First-principles data

When AgMo3O6(PO4)2 (P21/m) is calculated with r2SCAN+U (remark: without LO-TO splitting), the maximum zone-center phonon frequency (no LO-TO splitting) is 1160 cm-1. We ran r2SCAN on monoclinic Sn5S2Te3 (Cm, monoclinic) ((001) in-plane biaxial strain of -2%) (remark: without LO-TO splitting) and found that its maximum zone-center phonon frequency (no LO-TO splitting) is 221 cm-1. We ran PBEsol on orthorhombic Y4NS3 (Cmmm, orthorhombic) (remark: without LO-TO splitting) and found that its maximum zone-center phonon frequency (no LO-TO splitting) is 357 cm-1. We ran SevenNet-l3i5 (machine-learned potential) on cubic Ag4PdCa (F-43m, cubic) ((111) in-plane biaxial strain of -1%) (remark: without LO-TO splitting) and found that its maximum zone-center phonon frequency (no LO-TO splitting) is 242 cm-1. When monoclinic GdBO3 (C2/c, monoclinic) is calculated with r2SCAN (remark: without LO-TO splitting), the maximum zone-center phonon frequency (no LO-TO splitting) is 1186 cm-1. When rhombohedral Al5As4Sb (R3m, rhombohedral) is calculated with PBEsol (remark: without LO-TO splitting), the maximum zone-center phonon frequency (no LO-TO splitting) is 379 cm-1. We ran HSE06 on orthorhombic ZnNb5 (Cmmm, orthorhombic) (remark: without LO-TO splitting) and found that its maximum zone-center phonon frequency (no LO-TO splitting) is 236 cm-1. When Ag2GeTe3 (Cmc21) is calculated with PBEsol (remark: without LO-TO splitting), the maximum zone-center phonon frequency (no LO-TO splitting) is 228 cm-1. We ran PBEsol on orthorhombic GaRuSc (Imma, orthorhombic) (remark: without LO-TO splitting) and found that its maximum zone-center phonon frequency (no LO-TO splitting) is 340 cm-1. When orthorhombic Ca2Si3 (Immm, orthorhombic) is calculated with PBEsol (remark: without LO-TO splitting), the maximum zone-center phonon frequency (no LO-TO splitting) is 322 cm-1. When rhombohedral HgSnS2 (R-3m, rhombohedral) is calculated with LDA (remark: doubtful: it relaxed to a cell whose proportions differ from the given one's by over 8%; without LO-TO splitting), the maximum zone-center phonon frequency (no LO-TO splitting) is 330 cm-1. When Ag4ZnF7 (C2/m) is calculated with r2SCAN (remark: has imaginary modes; without LO-TO splitting), the maximum zone-center phonon frequency (no LO-TO splitting) is 614 cm-1.